DFT results

| formula | space group | theory | DMFT instantaneous local magnetic moment [μB] | long-lived local magnetic moment (DMFT) [μB] |
|---|---|---|---|---|
| CrN₉Ta₁₇ | #1 | PBEsol+DMFT at 600 K, paramagnetic | 3.11 | 2.58 |